Computed values

* PuFeH4 [Cmcm]: r²SCAN closest Fe–H contact distance 1.66 Å, closest Pu–H contact distance 2.33 Å
* Au2Ni2AsP [#99]: r²SCAN ΔEf -0.02 eV atom⁻¹